Q: What does r²SCAN give for Hf4C2BiP (P-6m2, no. 187)?
A: The phosphorus electric field gradient (V_zz) is -0.18 ×10²¹ V/m² and the quadrupole asymmetry parameter for phosphorus is 0.00.